First-principles data

* Mg2Ta2O5 (space group R-3): DFT-r2SCAN unit cell volume (hexagonal axes) 1810 Å³, number of atoms in the cell 162
* Y4RhAu3 (space group P4/mmm): DFT-r2SCAN cell volume 178.1 Å³, number of atoms in the cell 8, volume per atom 22.26 Å³
* Y2Ru3Sn5 (space group Ibam): DFT-r2SCAN volume of the conventional unit cell 854.0 Å³, number of atoms in the cell 40, volume per atom 21.35 Å³
* SbO(PO4) (space group C2/c): DFT-PBE volume of the unit cell (Z = 4) 362.6 Å³, volume per atom 12.95 Å³